Computed values

## CrCdRb2Cl6 in I4/mmm
HSE06 results
theoretical smallest valence-to-conduction band separation at the same k-point: 2.35 eV

## BaC2 in R-3m
r2SCAN results
B0: 51 GPa

## GaIn3As2Sb2 in Pmm2
r2SCAN results
maximum first-shell bond length around arsenic: 2.668 Å

## Mg2SrN2 in P-3m1, point defect Li_Mg
r2SCAN with HSE06 band edges results
remark: further charges may be stable
number of unpaired electrons (q = 0): 1
number of unpaired electrons (q = -1): 0.00

## PaBiO4 in I41/amd
r2SCAN results
ΔHf: -2.8 eV per atom

## W3Se2S14 in P1
r2SCAN+D4 results
shear modulus μ: 12 GPa
Young's modulus: 32 GPa

## AcLi2NaSb2 in P-3m1
WC results
electron band mass: 0.33 mₑ

## BeHgSe2 in Pna21, point defect Hg_i
HSE06 results
double donor level (2+/+) above Ev: 1.52 eV
double donor level (2+/+) below Ec: 0.40 eV
donor level (+/0) above Ev: 1.61 eV
donor level (+/0) below Ec: 0.31 eV